DFT results

Calculations on Pt2CuAl (P4/mmm) with r2SCAN with the coupling to phonons yield a Sommerfeld constant γ from r2SCAN of 1.95 mJ/(mol K²).